PBEsol+D3(BJ) run on AlGa₃P₂Bi₂ [C2, monoclinic] finished: volume of the conventional unit cell = 394.1 Å³, number of formula units Z = 2, volume per atom = 24.63 Å³
DFT-PBEsol run on Mg₆SeSTe₄ [C2/m, monoclinic] finished: volume of the conventional unit cell = 561.5 Å³, number of formula units Z = 2
DFT-r2SCAN run on In4PAs2Sb [I-42m] finished: volume of the conventional unit cell = 466.1 Å³, number of formula units Z = 2
PET-MAD-S 1.6+D3(BJ) (machine-learned potential) run on K₂NaCl₃ [P-3m1, trigonal] finished: volume of the conventional unit cell = 162.3 Å³, number of formula units Z = 1
DFT-r2SCAN run on Ge5Si [C2/m] finished: volume of the conventional unit cell = 535.3 Å³, number of formula units Z = 4
WC run on cubic BP finished: volume of the conventional unit cell = 92.57 Å³, number of formula units Z = 4
r2SCAN+rVV10 run on Zn₂CrS₄ [Pmn2₁, orthorhombic] finished: volume of the conventional unit cell = 510.2 Å³, number of formula units Z = 4
DFT-r2SCAN run on Li₅SbO₅ [C2/m, monoclinic] finished: volume of the conventional unit cell = 437.4 Å³, number of formula units Z = 4, volume per atom = 9.940 Å³